Simulation summary

C8H28F10N4O2Ti2 [P21/c] by PBEsol+SOC (remark: not the ground state; doubtful) -> magnetic moment 0.00 μB/formula unit